Computed values

Crystal; Symmetry; Functional; Result
molybdenum manganese iridium germanide MoMnIrGe; F-43m; LDA; volume of the conventional unit cell (16 atoms) 213.3 Å³
gold vanadium selenide Au3VSe4; P-43m; SevenNet-l3i5 (machine-learned potential); conventional cell volume (8 atoms) 249.5 Å³
silver iron titanium fluoride AgFeTi2F11; C2/m; PBE+U; "unit cell volume (30 atoms) 417.9 Å³; volume per atom 13.93 Å³"
MnAl2GeO6; R3; rigid-ion Morse (force field); "unit cell volume (hexagonal axes, 30 atoms) 280.8 Å³; volume per atom 9.360 Å³"
HgGa2TeS3; P1; r2SCAN+rVV10; "unit cell volume 173.7 Å³; number of atoms in the cell 7"
Ti-Rh-Zn compound TiRhZn; C2/c; SG4; "unit cell volume 170.2 Å³; number of atoms in the cell 12; volume per atom 14.19 Å³"
zirconium ruthenium aluminum carbide Zr3Ru12AlC4; P4/mmm; HSE06; cell volume (Z = 1) 261.2 Å³
Ag2In; Amm2; PBE; "cell volume V (Z = 4) 238.1 Å³; volume per atom 19.85 Å³"
La-Zn-Al compound La4Zn2Al; R-3m; LDA; "unit cell volume (hexagonal axes) 570.9 Å³; number of atoms in the cell 21"
K-Pd-Ag compound KPd11Ag24; Cm; r²SCAN; "cell volume (72 atoms) 1208 Å³; volume per atom 16.78 Å³"
Zr-Rh-Pd-Ag compound ZrRhPdAg; Pmmm; PET-OMat-S (machine-learned potential); conventional cell volume (4 atoms) 66.39 Å³
1T-iron ditelluride; -; r2SCAN+rVV10; unit cell volume (3 atoms) 73.98 Å³
niobium boride Nb3B2; P4/mbm; r²SCAN; "unit-cell volume 127.0 Å³; number of atoms in the cell 10"
germanium monoxide; P4/nmm; LDA; "volume of the unit cell 52.12 Å³; number of atoms in the cell 4"
Sn2As2Se5; P-3m1; MACE-MPA-0+D3(BJ) (machine-learned potential); "unit cell volume 216.3 Å³; number of formula units Z 1"
scandium titanium niobium nitride ScTi2NbN4; P2/m; r²SCAN; "cell volume (8 atoms) 81.36 Å³; volume per atom 10.17 Å³"